| Compound | Symmetry | Functional | Remark | Result |
|---|---|---|---|---|
| YZr2W3Re3 intermetallic | P-3m1, #164 | r²SCAN | - | total spin moment 0.00 μB/formula unit |
| Hg2ZnTe3 | Cc | r²SCAN | - | total magnetic moment 0.00 μB per formula unit |
| Sc2MnCuIn4 intermetallic | Amm2, #38 | PBEsol | another spin order may be lower | total magnetic moment per formula unit 2.47 μB |
| actinium iron oxide AcFeO3 | R-3c, #167 | r2SCAN+U | - | net magnetic moment 0.00 μB per formula unit |
| Ta3Mo2Os intermetallic | Cmmm, #65 | r²SCAN | - | net moment 0.00 μB/formula unit |
| CsCl-type cobalt monosilicide | Pm-3m, #221 | PBE | - | magnetic moment per formula unit 0.59 μB |
| barium manganese oxide Ba3MnO5 | I4/mcm, #140 | PBE | - | total magnetic moment 0.00 μB per formula unit |
| Rb2C6I | P-3m1, #164 | rev-vdW-DF2 | - | net magnetic moment 0.00 μB per formula unit |
| La2Os3Al intermetallic | R-3m, #166 | r²SCAN | the magnetic order is undecided | magnetic moment 1.45 μB/formula unit |
| sodium aluminum telluride NaAlTe2 | I-42d, #122 | r²SCAN | - | net magnetic moment 0.00 μB per formula unit |
| PtIr3Rh4Mn4Si4 | P-43m, #215 | HISS | another spin order may be lower | net magnetic moment 21.08 μB per formula unit |
| Sn4Ag3KGe3Si3As12 | P1, #1 | r2SCAN+rVV10 | - | total magnetic moment per formula unit 0.00 μB |
| lithium aluminum boride Li5AlB2 | P3m1, #156 | PBE | - | net magnetic moment 0.00 μB/formula unit |
| Mg2TeS | P6_3/mmc, #194 | r2SCAN+rVV10 | - | net moment 0.00 μB/formula unit |
| LuCaLi3SiN4 | P2_1/m, #11 | r²SCAN | - | net moment per formula unit 0.00 μB |
| sodium copper selenide Na3Cu8Se8 | P-3m1, #164 | r2SCAN+rVV10 | - | magnetic moment 0.00 μB/formula unit |